Within r²SCAN, the scandium selenide Sc3Se (space group Pnma, orthorhombic) is found to have an electrons per atom (filled shells, Sc 3d) of 1.9, a band centre from the Fermi level (filled shells, Sc 3d) of -1.25 eV, an electrons per atom (filled shells, Se 4p) of 4.7 and a band centre from the Fermi level (filled shells, Se 4p) of -5.28 eV. the GaInZnTeSe3 (001) surface (space group P1, triclinic) (terminated by half a layer of Te over Se, from the bulk band edges) was studied in r2SCAN+rVV10, where its surface electron affinity equals 4.53 eV. Within B1WC, ordered Si0.5Sn0.5 (space group P3m1, trigonal) (-1.5% biaxial strain in the (0001) plane) is found to have a calculated band gap of 1.14 eV. Li2FeI4 (space group P-42m) was studied in r2SCAN+U+rVV10, where its net moment equals 0.00 μB/atom. SrHPO3·H2O (space group P21/c) was studied in r2SCAN+rVV10, where its vibrational free energy (50 K) equals 151 meV/atom, its vibrational free energy (100 K) equals 150 meV/atom, its vibrational free energy (200 K) equals 141 meV/atom, its vibrational free energy (298 K) equals 127 meV/atom, its vibrational free energy (600 K) equals 58 meV/atom and its vibrational free energy (1000 K) equals -79 meV/atom. the sodium cerium copper chloride NaCeCu2Cl8 (space group P-1, triclinic) was studied in r2SCAN+U, where its hole mass (at 5° from a) equals 4.3 m_e, its hole mass (at 14° from b) equals 15 m_e and its hole mass (at 11° from the normal to the ab plane) equals 36 m_e. Within r²SCAN, La2IrGa2 intermetallic (space group C2/m, monoclinic) is found to have a states at Fermi level with spin-orbit coupling of 0.78 per eV per atom. Within r²SCAN, Ba2Sb2O7 (space group Imma, orthorhombic) is found to have a volume of 14.8 Å³/atom.